Calculated properties

crystal; space group; theory; result
monoclinic In2Hf2O7; C2/m; vdW-DF3-opt1; "unit cell volume 327.6 Å³; number of formula units Z 2; volume per atom 14.89 Å³"
monoclinic Ca2VN3; C2/c; r2SCAN+rVV10; "unit cell volume (Z = 8) 663.4 Å³; volume per atom 13.82 Å³"
tetragonal Zr4PtGa3; P4/mmm; DFT-PBEsol; "conventional cell volume (8 atoms) 143.9 Å³; volume per atom 17.99 Å³"
orthorhombic KGeCl3 (potassium germanium trichloride); P2_12_12_1; r2SCAN+rVV10; cell volume V (Z = 4) 544.8 Å³
cubic CsKNaUCl6; F-43m; OFR2; cell volume V (Z = 4) 1230 Å³
monoclinic BiAl2Se5; C2/c; r2SCAN+rVV10; "unit cell volume 1826 Å³; number of atoms in the cell 64"
normal spinel magnesium orthostannate; -; DFT-PBE; "cell volume V (56 atoms) 666.8 Å³; volume per atom 11.91 Å³"
cubic AgVO3 (silver vanadium trioxide); Fd-3m; DFT-PBEsol; "volume of the unit cell 956.1 Å³; number of atoms in the cell 80"